First-principles data

With Boltzmann equation in r²SCAN, we obtain for Be2B2O5 [Imm2] (temperature: 300) a Tr(κ_L)/3 at room temperature from DFT (r2SCAN) and the Boltzmann transport equation of 80.01 W/m-K, a smallest principal value of the lattice thermal conductivity tensor at room temperature calculated with the r²SCAN functional of 45.83 W/m-K, a lattice thermal conductivity anisotropy κ_max/κ_min at room temperature (r2SCAN) of 3.1, a mode-averaged phonon linewidth normalized by frequency at room temperature with the r2SCAN meta-GGA of 0.5 % and a relative coherence contribution to the lattice thermal conductivity at room temperature (BTE, r2SCAN) of 0.50 %. Calculations on Te4O9 [R-3] with r²SCAN+rVV10 yield an effective mass of electrons in the (001) plane of 0.90 mₑ and an electron effective mass along [001] of 2.1 mₑ. Calculations on rhombohedral EuFO with r2SCAN meta-GGA yield a V/N of 14 Å^3/atom. With r²SCAN+rVV10, we obtain for InSe2V [Cm] an in-plane hole effective mass m*_h,∥ of 1.3 mₑ, a m*_DOS,h of 0.73 mₑ, a valence-band effective DOS at room temperature of 1.6e+19 per cm³, a ΔE to next VB (same spin) of 0.23 eV and an energy offset to the valence-band maximum of the other spin channel of 0.26 eV. Calculations on C8H15Cl3HgN2 [Cc] with r²SCAN+rVV10 yield a convex hull distance ΔE_hull of 156 meV/atom, an atomisation energy per atom of 4.09 eV atom⁻¹, a theoretical density of 2.34 g/cm^3 and a ΔH_f (incl. SOC) of -0.265 eV atom⁻¹. Calculations on RbS2Sc [P6_3/mmc] with HSE06 hybrid DFT yield a calculated minimum direct band gap of 3.726 eV and a m_h* (harmonic average over directions) of 0.585 mₑ. With r²SCAN + SOC, we obtain for 2H-MoTe2 [P63/mmc] (remark: The undoped crystal's own electrons and holes change the coefficient by 10 μV/K or more up to 10¹⁹ per cm³ at 900 K, and the second set's often at heavier doping and lower temperature too. Those values, of which some even have their sign reversed, hang on the gap, and on giving electrons and holes the same relaxation time. r2SCAN usually makes a gap too narrow. HSE06 gives these bands a gap of 1.15 eV) an intrinsic σ/τ at 600 K of 0.0029 ×10¹⁸ per Ω m s and an intrinsic σ/τ at 900 K of 0.091 ×10¹⁸ per Ω m s. With r2SCAN meta-GGA, we obtain for La2PdRh3Si4 [P-4m2] a density of states at the Fermi level of 0.72 per eV per atom.